formula, space group, system, theory, remark, result
SrAg2Zn, Pnma, -, r²SCAN, -, resistivity–mean free path product along the worst axis 23.1 ×10⁻¹⁶ Ω m²
Li7Fe4Co4As8, Pmm2, -, r²SCAN, the magnetic order is undecided, highest magnetic moment on any atom 2.77 Bohr magnetons; magnetic polarization J 0.00 T; abs(P(E_F)) 0.00 %; min(E_non-FM) − E_FM -107.8 meV per magnetic atom
Hf6Mo2WPd3, Cmmm, -, HSE06, -, cell volume per atom 18.2 Å3/atom
MgGeF4, P1, "2D form, 1 layer", LDA, doubtful: it includes the strain energy of another functional's geometry, formation energy from the elements -2.80 eV atom⁻¹
Sr4RhGa3, Pmm2, -, r²SCAN, -, bulk modulus B 34 GPa
GaVO4, Cmcm, v_V center, r2SCAN with HSE06 band edges, further charges may be stable, number of unpaired electrons (q = +2) 1; number of unpaired electrons (q = +1) 0.00; number of unpaired electrons (q = -1) 2; number of unpaired electrons (q = -2) 1; number of unpaired electrons (q = -3) 0.00
Ag2Zn, I4/mmm, -, r²SCAN, -, absorptive part of the interband relative permittivity at 3 eV 6.0; absorptive part of the interband relative permittivity at 5 eV 3.6
LaRu2 (111)/lutetium pyrosilicate (110) interface, -, -, r2SCAN+rVV10 with HSE06 band edges, this method failed a lab check: a barrier's change between two metals on one substrate, Schottky barrier Φ_n 1.59 eV; Schottky barrier Φ_p 5.14 eV
CrCoIr6, P-6m2, -, r²SCAN, -, elastic tensor component C11 559 GPa; elastic tensor component C12 197 GPa; elastic tensor component C13 174 GPa; elastic tensor component C33 594 GPa; elastic tensor component C44 120 GPa
HfZrGeC, P-6m2, -, r²SCAN, -, shear modulus μ 98.7 GPa; Young's modulus of elasticity 245 GPa; Poisson's ratio 0.24; theoretical density 9.08 g/cm3; bulk modulus B 159 GPa; universal anisotropy 0.07
Pd2MnIn, Fm-3m, -, r²SCAN, -, cell volume per atom 16.2 Å3/atom
ScSnF7, P21/c, -, r²SCAN, -, mean on-site force constant Φ_ii of Sc 242 N/m; mean on-site force constant Φ_ii of Sn 570 N/m; mean on-site force constant Φ_ii of F 140 N/m
SrMgGe, Pnma, at 300 K, r²SCAN, -, phonon frequency at which cumulative κ_lat reaches 50% of the total 59 cm⁻¹; phonon frequency at which cumulative κ_lat reaches 90% of the total 105 cm⁻¹
Ti8GaC4, I4/m, -, LDA, -, "near-Fermi-level density of states (DOS, window half-width ≈ 0.4 eV) 0.634 states/eV per atom"
full-Heusler Co2CrAl, -, -, r²SCAN, -, real permittivity ε′ at 633 nm 19; imaginary part of the relative permittivity at 633 nm 18
K2LiP, R3m, -, PET-MAD-S 1.6 (machine-learned potential), doubtful: it relaxed to a cell whose proportions differ from the given one's by over 8%, wavenumber of the lowest-lying optical phonon at the Brillouin zone centre (negative if imaginary) 115.7 cm⁻¹
GdMgPt, P-62m, -, r²SCAN, -, resistivity–mean free path product along the worst axis 30.4 ×10⁻¹⁶ Ω m²; transport spin polarization 22 %
SrLa3In2, Pmm2, -, r²SCAN, -, Bader partial charge averaged over Sr sites 1.13 e; Bader partial charge averaged over La sites 0.94 e; Bader partial charge averaged over In sites -1.98 e
monazite SmPO4, -, -, HSE06+D3, 4f levels left out, calculated electronic band gap 7.69 eV
MoMnCo2, Fm-3m, -, r²SCAN, -, 4d orbital population per Mo atom (occupied states) 5.5; barycentre of the filled part of the Mo 4d band referenced to the Fermi energy -3.06 eV; 3d orbital population per Mn atom (occupied states) 5.6; barycentre of the filled part of the Mn 3d band referenced to the Fermi energy -2.81 eV; 3d orbital population per Co atom (occupied states) 7.7; barycentre of the filled part of the Co 3d band referenced to the Fermi energy -2.75 eV
TaW8, R-3, dilute limit of Cu doping, r²SCAN, -, solution energy of Cu 1.76 eV; enthalpy of solution of Cu at saturation 1.76 eV; Cu-induced volume change per dopant atom -4.5 Å3; solution enthalpy difference (at saturation minus from the element) 0.00 eV
Cd2Mg3ZnS6, Cm, -, r²SCAN, -, calculated electronic band gap 2.61 eV
ruthenium aluminide (110) covered by YRh2 (110), -, -, r2SCAN+rVV10, -, work of interfacial separation 4.00 J m-2; minimum atom–atom distance between film and substrate 2.36 Å; work function difference (YRh2 minus RuAl) -0.65 eV
Ba2LaTaO6, R-3, "Au substituting for Ta, 1 in 4", HSE06, -, calculated maximum gap around the Fermi energy 3.479 eV; calculated energy gap between occupied and unoccupied states 3.479 eV